{"compound": "TiZrSb", "space_group": "I4mm", "method": "PBEsol", "cell volume V [Å³]": 118.7, "number of formula units Z": 2}
{"compound": "V₇Fe", "space_group": "I4/mmm", "method": "r2SCAN+rVV10", "unit cell volume [Å³]": 201.6, "number of formula units Z": 2}
{"compound": "CdHg₃Te₄", "space_group": "P4̄m2", "method": "revTPSS", "unit cell volume [Å³]": 284.2, "number of formula units Z": 1}
{"compound": "AgCu2Pb", "space_group": "F-43m", "method": "PBE", "volume of the conventional unit cell [Å³]": 283.1, "number of atoms in the cell": 16}
{"compound": "NbW2Cu2Al4", "space_group": "C2/m", "method": "SevenNet-l3i5 (machine-learned potential)", "volume of the conventional unit cell (Z = 2) [Å³]": 267.3}
{"compound": "MgTlInSnS₄", "space_group": "I222", "method": "PET-OMAD-S (machine-learned potential)", "unit cell volume [Å³]": 383.1, "number of formula units Z": 2}
{"compound": "TiPtS4", "space_group": "P2/m", "method": "PBE+D3(BJ)", "cell volume [Å³]": 109.0, "number of atoms in the cell": 6}
{"compound": "LaNi2SbC", "space_group": "Cmcm", "method": "r2SCAN", "conventional cell volume (Z = 4) [Å³]": 339.3, "volume per atom [Å³]": 16.97}